- BiGaAl2O6 (C2/c), (100) surface, ending in AlO2 over O: r2SCAN E_surf 0.61 J/m²
- monoclinic SnCuTeO6 (C2/c): HSE06 max. abs. magnetic moment per Cu atom (within atomic spheres) 0.80 μB
- rhombohedral AuAgPd2Sc4 (R-3m): r2SCAN plasma energy 5.48 eV, root-mean-square Fermi velocity 5.55 ×10⁵ m/s, bulk resistivity × electron mean free path 9.68 ×10⁻¹⁶ Ω m², ħω_p,min 5.32 eV, maximum plasma frequency 5.56 eV, ρ0λ along the best axis 9.41 ×10⁻¹⁶ Ω m²
- tetragonal IrNi2Sc5 (I4/mcm): r2SCAN average imaginary part of the interband relative permittivity (800–2500 nm) 38
- cubic Sr3GeN (Pm-3m): r2SCAN+rVV10 μ_0M_s 0.049 T, spin polarisation at the Fermi level -53 %
- CdHgZn2Te4 (Amm2), Cm order with 46% unlike pairs: MACE-MPA-0+D3(BJ) (machine-learned potential) G_Hill 15.01 GPa, isotropic Young's modulus in the Voigt–Reuss–Hill (VRH) scheme 40.58 GPa, largest normal-mode wavenumber at the simulation cell's Brillouin-zone center 174.6 cm-1, energy measured from that of the Pm ordering with an unlike-pair fraction of 46% 6.474 meV/atom, νH 0.352, longitudinal wave speed cL in a polycrystal 3.246 km/s
- tetragonal InK4IBr4 (I4/m): PET-MAD-S 1.6+D3(BJ) (machine-learned potential) average volume per atom 36.8 Å3/atom
- VRh3 (Pm-3m), (110) surface, ending in VRh over 2 Rh: r2SCAN WF 4.22 eV